HSE06 hybrid DFT run on TaNi₂Sn (space group Fm3̄m) finished: volume of the conventional unit cell = 230.1 Å³, number of formula units Z = 4, volume per atom = 14.38 Å³